Computed values

Task: estimate the r2SCAN result for SnIn₂Au₇Sb₂ [C2/m].
Answer: colour CIELAB (L*) 88, colour CIELAB (a*) 0.00, colour CIELAB (b*) 4 and colour CIELAB (C*) 4

Task: estimate the r2SCAN result for Mn₄CrTa₅ [P4/mmm].
Answer: colour CIELAB (L*) 80, colour CIELAB (a*) 0.00, colour CIELAB (b*) -2 and colour CIELAB (C*) 2